{"formula": "TiPt₈", "sg": "I4/mmm", "xc": "DFT (r2SCAN)", "unit-cell volume [Å³]": 273.6, "number of formula units Z": 2}